Calculated properties

formula & space group & theory & shear modulus (Hill average) [GPa] & Young's modulus (Hill average) [GPa] & elastic constant C11 [GPa] & elastic constant C12 [GPa] & elastic constant C13 [GPa] & elastic constant C33 [GPa] \\
\hline
rhombohedral MgO$_{6}$SnY$_{2}$ & No. 148 & SevenNet-0 (machine-learned potential) & 57.47 & 144.8 & 223.9 & 101.0 & 46.83 & 126.4 \\